DFT (r2SCAN) gives Hf3Zr2Si4 (space group P21/c) a net moment per formula unit of 0.00 μB.
vdW-DF2 gives MnB (space group Cmcm) a magnetic moment of 1.48 μB/formula unit.